Computed values

r²SCAN+rVV10 gives BaP$_2$ (#14) a total magnetization per formula unit of 0.00 μB.
r²SCAN predicts that cotunnite-type CaH$_2$ (#62) has a net magnetic moment of 0.00 μB per formula unit.
r²SCAN predicts that ScNbGe (P4/nmm) has a magnetic moment per formula unit of 0.62 μB.
BLYP gives rutile CrO$_2$ a net moment of 2.00 μB/formula unit.
GGA-PBE predicts that La$_3$Tl$_5$ (#63) has a total magnetic moment of 0.00 μB per formula unit.
GGA-PBE gives Sc$_2$Ir$_5$AlB$_2$ (#127) a total magnetic moment of 0.00 μB per formula unit.
DFT-LDA gives Mn3Pd4 (C2/m) (remark: not the ground state) a M$_{tot}$ of 12.99 μB per formula unit.
GGA-PBE predicts that K2SnF6 (P42/mnm) has a total magnetization per formula unit of 0.00 μB.
GGA-PBEsol predicts that MnCoAl$_2$ (#123) has a net moment of 1.50 μB/formula unit.
GGA-PBEsol gives Cr$_2$Fe (#69) (remark: other calculations of this phase find no net moment) a net magnetic moment of 1.84 μB per formula unit.
r²SCAN predicts that Ru$_2$Ir$_2$Si$_3$As (#14) has a magnetic moment of 0.00 μB per formula unit.
r²SCAN+rVV10 gives Co$_3$Ni (#166) a net magnetic moment of 6.21 μB/formula unit.